Calculated properties

Task: estimate the r2SCAN meta-GGA result for Ca6Pt5Au [Immm].
Answer: DOS at E_F with SOC 0.17 per eV per atom

Q: What does r²SCAN+rVV10 give for Bi2CuY [P4/nmm]?
A: The DOS at E_F with SOC is 0.30 per eV per atom.

Q: What does r2SCAN meta-GGA give for ZrSc3Sb2 [P-4m2]?
A: The DOS at E_F with SOC is 0.70 per eV per atom.

Q: What does r2SCAN meta-GGA give for Ca2MnIr4Ga3 [P-4m2]?
A: The DOS at E_F with SOC is 0.37 per eV per atom.